Computed values

Within PBEsol, CuInSi2O6 in R32 is found to have a unit cell volume (hexagonal axes) of 263.8 Å³ and a number of atoms in the cell of 30.
Within PBEsol, IrCu5Al6 in Pmmm is found to have a volume of the conventional unit cell (Z = 1) of 155.5 Å³ and a volume per atom of 12.96 Å³.
Within r2SCAN, KIO3 in Pna21 is found to have a cell volume V (20 atoms) of 355.4 Å³.
Within r2SCAN, Sc2HfNi2Ge3 in Cmcm is found to have a unit cell volume of 518.4 Å³ and a number of formula units Z of 4.
CsIrS2 in R3m was studied in LDA, where its cell volume V (hexagonal axes) equals 253.6 Å³ and its number of formula units Z equals 3.
NiAl3 in C2/m was studied in PBEsol, where its volume of the conventional unit cell (Z = 2) equals 111.3 Å³.
Within PBEsol, CuPbF6 in P-1 is found to have a unit cell volume of 117.9 Å³, a number of formula units Z of 1 and a volume per atom of 14.74 Å³.
NiFe in Pm-3m was studied in revTPSS, where its conventional cell volume (Z = 1) equals 22.23 Å³.
Within HSE06, Pd2CuSn in P4/mmm is found to have a unit-cell volume (4 atoms) of 61.66 Å³ and a volume per atom of 15.41 Å³.
TiSi2C3 in P3m1 was studied in PET-OMAD-S (machine-learned potential), where its cell volume (6 atoms) equals 67.26 Å³ and its volume per atom equals 11.21 Å³.
Within MACE-MPA-0 (machine-learned potential), Ni3In2Bi2 in C2/m is found to have a unit cell volume of 277.7 Å³ and a number of formula units Z of 2.
Within r2SCAN+U, VWO4 in I41md is found to have a conventional cell volume of 262.1 Å³, a number of atoms in the cell of 24 and a volume per atom of 10.92 Å³.